Simulation summary

Ba3Al2Ge3 in No. 189 was studied in vdW-DF3-opt2, where its unit cell volume (Z = 1) equals 242.6 Å³.
Within PBEsol, TaMnRh2 in P4/mmm is found to have a unit cell volume (Z = 1) of 55.58 Å³.
Within r2SCAN, YB2C2 in No. 127 is found to have a unit cell volume of 101.9 Å³ and a number of atoms in the cell of 10.
Within SevenNet-0 (machine-learned potential), ScCo4Au in No. 216 is found to have a unit cell volume of 324.1 Å³ and a number of formula units Z of 4.
Within PBEsol, TiCu4Al3 in No. 139 is found to have a unit cell volume of 210.4 Å³ and a number of formula units Z of 2.
Within vdW-DF2, In4(P2S6)3 in P21/c is found to have a unit cell volume (Z = 2) of 1408 Å³.
Within PBEsol, ordered Hf0.5Zr0.5O2 in No. 11 is found to have a unit cell volume (12 atoms) of 138.6 Å³.
Pt3CoSi4 in No. 36 was studied in PET-OMat-S (machine-learned potential), where its unit cell volume equals 462.1 Å³ and its number of formula units Z equals 4.